Calculations on TiW (100) (Fd-3m) [bcc (100)] on top of TaB (010) (Cmcm) with r2SCAN+rVV10 yield a work of separation of 7.34 J/m², a shortest distance across of 2.48 Å and a contact potential of -0.66 eV.